[PET-MAD-S 1.6 (machine-learned potential)] Ga4AsP3 [P-43m]: cell volume V (8 atoms) = 166.8 Å³
[PBE] LaPdCdCu [F-43m]: cell volume V = 340.3 Å³, number of formula units Z = 4
[PBEsol] tetragonal pentatantalum trisilicide: cell volume V (Z = 4) = 499.8 Å³
[HSE06] TlAgSe [#62]: cell volume V (Z = 4) = 301.0 Å³, volume per atom = 25.08 Å³